First-principles data

MACE-MPA-0 (machine-learned potential) gives Ti₂Nb₂B₃ (space group #166) a minimum optical phonon frequency ω_min at the Γ point (imaginary modes negative) of 72.07 cm^-1.
r²SCAN gives YRu₂BC (space group #63) a density of states at the Fermi level of 0.70 per eV per atom.